DFT results

When Sr2YNbO6 (P21/c) is calculated with r2SCAN, the r²SCAN adhesion energy per unit area on aluminum (001) is 1.04 J/m2, the specific interfacial energy in contact with aluminum (001) using the r2SCAN functional is 1.24 J/m2 and the ratio of work of adhesion to work of cohesion for the interface with Al(001) (DFT-r2SCAN) is 0.48.